Simulation summary

crystal & symmetry & functional & remark & result \\
\hline
orthorhombic Ca₂LaPt & Pnma & r²SCAN & - & total magnetic moment per formula unit 0.50 μB \\
tetragonal Fe₃NiPt₂ & P4/mmm & HSE06 & another spin order may be lower & net moment 11.13 μB/formula unit \\
orthorhombic CaMnPbSe₃ & Cmcm & r²SCAN+rVV10 & - & net moment 0.00 μB/formula unit \\
hexagonal Co₂Mo₃Ti₅Zr₁₈ & P6̄m2 & r²SCAN & the magnetic order is undecided & total spin moment 5.82 μB/formula unit \\
tetragonal Al₂SnZr & I4/mmm & r²SCAN & - & magnetic moment 0.00 μB/formula unit \\
Be2AlAsSe2 & Cmc21 & HSE06 & - & net moment per formula unit 0.00 μB \\
monoclinic AsO₄Sb & P2₁/m & r²SCAN+rVV10 & - & magnetic moment 0.00 μB/formula unit \\
cubic O₃PbRu & Pm3̄m & LDA & another spin order may be lower & total spin moment 0.52 μB per formula unit \\
CuNbO4 & P-1 & r²SCAN & - & total spin moment per formula unit 0.00 μB \\
cubic Co₂GeNb & Fm3̄m & HSE06 & - & magnetic moment 2.99 μB/formula unit \\
Rb3ScPu2Te6 & C2/m & r²SCAN+rVV10 & - & total spin moment per formula unit 0.00 μB \\
monoclinic Cu₄Mn₇O₁₆ & Pm & r²SCAN & - & total magnetic moment per formula unit 0.00 μB \\